Calculated properties

[r²SCAN] Rb2LiNF6 [Fm-3m]: conventional cell volume = 517.4 Å³, number of atoms in the cell = 40, volume per atom = 12.93 Å³
[PET-OMAD-S (machine-learned potential)] Li3Bi (lithium bismuthide) [P6_3/mmc]: conventional cell volume (Z = 2) = 164.8 Å³, volume per atom = 20.59 Å³
[r²SCAN] cesium tantalum niobium selenide (Cs6TaNbSe8) [P-43m]: conventional cell volume = 664.4 Å³, number of formula units Z = 1, volume per atom = 41.52 Å³
[GGA-PBEsol] Eu3Ni4In4 [I-43m]: conventional cell volume (22 atoms) = 461.9 Å³, volume per atom = 21.00 Å³
[LDA] strontium lead magnesium hydride (SrPbMgH6) [P3m1]: conventional cell volume = 102.8 Å³, number of atoms in the cell = 9, volume per atom = 11.42 Å³
[r²SCAN] Ti-Zn-Ga compound Ti6ZnGa [Pm-3]: conventional cell volume (Z = 1) = 128.2 Å³
[r2SCAN+rVV10] HfN (hafnium mononitride) [P6_3/mmc]: conventional cell volume = 47.88 Å³, number of formula units Z = 2, volume per atom = 11.97 Å³
[BKS (force field)] quartz (silicon dioxide) [P3_221]: conventional cell volume = 114.5 Å³, number of atoms in the cell = 9, volume per atom = 12.72 Å³
[EAM (force field)] Mo-Al compound Mo2Al [Fmmm] (remark: doubtful: it relaxed to a cell whose proportions differ from the given one's by over 8%): conventional cell volume = 196.9 Å³, number of atoms in the cell = 12
[r2SCAN+rVV10] Tl2O2ClI [Pmm2]: conventional cell volume = 140.3 Å³, number of formula units Z = 1
[r²SCAN] Y2Mg3Ag2 [C2/m]: conventional cell volume = 326.3 Å³, number of atoms in the cell = 14, volume per atom = 23.31 Å³
[r²SCAN] sodium chromium plutonium sulfide (Na3CrPu3S8) [R-3m]: conventional cell volume (hexagonal axes) = 1071 Å³, number of atoms in the cell = 45
[EAM (force field)] Ta-Pt compound TaPt [Cmcm]: conventional cell volume (8 atoms) = 136.3 Å³
[GGA-PBEsol] yttrium scandium indium nitride (YScInN3) [Cm]: conventional cell volume = 305.7 Å³, number of atoms in the cell = 24, volume per atom = 12.74 Å³
[r2SCAN+rVV10] BaTe (barium telluride) [F-43m]: conventional cell volume (8 atoms) = 470.2 Å³
[optPBE-vdW] Ir-Co-Zn compound IrCoZn6 [Pmm2]: conventional cell volume = 111.0 Å³, number of atoms in the cell = 8